r²SCAN+rVV10 predicts that a vertical MoSi2N4/GaS heterostructure of monolayers has an interlayer adhesion energy of 16.48 meV/Å², a van der Waals gap of 3.334 Å and a potential step due to the interface dipole of -0.071 eV.
r²SCAN+rVV10 predicts that a vertical ZrNI/GeH heterostructure of monolayers has an interlayer adhesion energy of 9.24 meV/Å², a van der Waals gap of 2.84 Å and a potential step due to the interface dipole of -0.0490 eV.